DFT results

formula	symmetry	case	method	remark	result
YOF	P21/c	O vacancy	HSE	further charges may be stable	E(+2/+1) - E_VBM 3.40 eV; E_CBM - E(+2/+1) 3.26 eV; E(+1/0) - E_VBM 4.41 eV; E_CBM - E(+1/0) 2.25 eV; E(0/-1) - E_VBM 6.23 eV; E_CBM - E(0/-1) 0.43 eV
trigonal AlInAg₂O₄	P3̄m1, no. 164	Ag antisite on the In site	HSE	-	E(+1/0) - E_VBM 0.17 eV; E_CBM - E(+1/0) 1.88 eV; E(0/-1) - E_VBM 1.29 eV; E_CBM - E(0/-1) 0.76 eV
rhombohedral TaLiF₆	R3̄, no. 148	F self-interstitial	DD-RSH-CAM	-	E(+1/0) - E_VBM 3.34 eV; E_CBM - E(+1/0) 9.69 eV; E(0/-1) - E_VBM 5.92 eV; E_CBM - E(0/-1) 7.10 eV
Na2PtH6	Fm-3m	Sr on Na's site	r2SCAN with HSE06 band edges	-	E(+1/0) - E_VBM 4.47 eV; E_CBM - E(+1/0) 0.13 eV